| crystal | space group | theory | result |
|---|---|---|---|
| monoclinic Ag5Cu | C2/m | r²SCAN | minimum Cu–Ag interatomic distance 2.76 Å; NN Ag–Ag separation 2.79 Å |
| tetragonal F2OPb2 | P4_2/nmc | r²SCAN | minimum Pb–O interatomic distance 2.23 Å; minimum Pb–F interatomic distance 2.53 Å |
| rhombohedral Ca3PdPt8 | R3m | r²SCAN | NN Pt–Pt separation 2.66 Å; minimum Pd–Pt interatomic distance 2.97 Å; minimum Ca–Pt interatomic distance 3.02 Å |
| rhombohedral C2CaHgO6 | R-3 | r²SCAN | minimum C–O interatomic distance 1.29 Å; minimum Ca–O interatomic distance 2.34 Å; minimum Hg–O interatomic distance 2.39 Å |
| tetragonal CoGa3Rh2 | P4/mmm | r²SCAN | minimum Co–Ga interatomic distance 2.50 Å; minimum Rh–Ga interatomic distance 2.59 Å |
| GaPOSe3 | P1 | r²SCAN | minimum P–O interatomic distance 1.55 Å; minimum Ga–O interatomic distance 1.92 Å; minimum P–Se interatomic distance 2.21 Å |
| hexagonal CoGa3Sc8 | P6_3mc | r²SCAN | minimum Sc–Co interatomic distance 2.49 Å; minimum Sc–Ga interatomic distance 2.75 Å |
| rhombohedral BaInPdSr | R3m | r²SCAN+rVV10 | minimum Pd–In interatomic distance 2.72 Å; minimum Sr–In interatomic distance 3.35 Å; minimum Ba–Pd interatomic distance 3.47 Å |
| cubic Ho3N4Y | Pm-3m | r²SCAN | minimum Ho–N interatomic distance 2.43 Å; minimum Y–N interatomic distance 2.43 Å |
| monoclinic BrCdClO2Pb2 | Cm | r²SCAN+rVV10 | minimum Cd–O interatomic distance 2.15 Å; minimum Pb–O interatomic distance 2.29 Å; minimum Cd–Cl interatomic distance 2.72 Å; minimum Cd–Br interatomic distance 2.87 Å |
| monoclinic BS3Y | P2_1/c | r²SCAN | minimum B–S interatomic distance 1.80 Å; minimum Y–S interatomic distance 2.77 Å |
| monoclinic NaO4PbV | P2_1/m | r²SCAN+rVV10 | minimum V–O interatomic distance 1.69 Å; minimum Pb–O interatomic distance 2.31 Å; minimum Na–O interatomic distance 2.35 Å |